DFT results

## Ti-Pd-Pt compound TiPd4Pt (Cmmm)
r2SCAN results
width of hyperbolic range: 0.00 eV
mean interband ε2 from 800 to 2500 nm: 45

## P-3m1 Pr2O2S(01-11)/Pnnm RuP2(010) stack
r2SCAN+rVV10 results
work of separation: 0.817 J/m²
shortest distance across: 1.61 Å
interface dipole: -1.43 eV

## Fd-3m YIr2(110) on Pnma GeS(001)
r2SCAN+rVV10 with HSE06 band edges results
remark: this method failed a lab check: a barrier's change between two metals on one substrate
electron barrier: 0.97 eV
hole barrier: 0.72 eV

## Ca4MgIn (C2/m)
r2SCAN results
electrons per atom (filled shells, In 5s): 1.7
band centre from the Fermi level (filled shells, In 5s): -5.21 eV
electrons per atom (filled shells, In 5p): 3.5
band centre from the Fermi level (filled shells, In 5p): -1.36 eV

## magnesium gallium titanium oxide (MgGaTiO4) (P4122)
r2SCAN+U shifted to the HSE06 gap results
calculated onset above band gap: 0.21 eV
onset of direct absorption at 10 per μm: 4.06 eV
direct absorption at 589 nm: 0.00 per μm
efficiency of an ideal solar cell 0.5 μm thick by direct absorption: 7.5 %

## Sr2RhPt (Amm2)
r2SCAN results
shear modulus: 20.4 GPa
Young's modulus: 53.7 GPa
Poisson ratio: 0.32
density: 7.08 g/cm³
hydrostatic bulk modulus: 48.7 GPa
universal anisotropy index: 0.74

## I-42d AgInSe2(101) on R-3 BiI3(01-12)
r2SCAN+rVV10 results
work of separation: 0.31 J/m²
shortest distance across: 2.71 Å

## Ag-Ni-In compound Ag3NiIn2 (Pm)
HISS results
remark: doubtful: it relaxed to a cell whose proportions differ from the given one's by over 8%
calculated band gap: 0.00 eV

## Pb3(AsO4)2 (R-3m)
r2SCAN results
r2SCAN gap without the coupling: 3.52 eV

## indium aluminum nitride (In2AlN3) (Cmc21), point defect Sn_In
DD-RSH-CAM results
transition level above valence band (+1/0): 2.30 eV
transition level below conduction band (+1/0): 0.02 eV

## amorphous (Al2O3)0.333(TiO2)0.667
r2SCAN+rVV10 results
remark: a learned potential made the glass
harmonic heat capacity (100 K): 0.220 J/(g K)
harmonic heat capacity (150 K): 0.383 J/(g K)
harmonic heat capacity (200 K): 0.522 J/(g K)
harmonic heat capacity (250 K): 0.633 J/(g K)
harmonic heat capacity (300 K): 0.717 J/(g K)
harmonic heat capacity (400 K): 0.830 J/(g K)

## C22H26Br2N2O2 (P-1)
r2SCAN results
r2SCAN gap without the coupling: 2.86 eV